Computed values

| Formula | Space group | Method | Result |
|---|---|---|---|
| L11 PtCu | R-3m | PET-OMat-S (machine-learned potential) | conventional cell volume (hexagonal axes, Z = 3) 83.52 Å³ |
| RaCaScNbO6 | F-43m | DFT (PBEsol) | unit-cell volume 540.7 Å³; number of formula units Z 4; volume per atom 13.52 Å³ |